Calculated properties

| Compound | Symmetry | Method | Conventional cell volume (Z = 2) [Å³] |
|---|---|---|---|
| BaZnGa3 | #119 | HSE06 | 223.4 |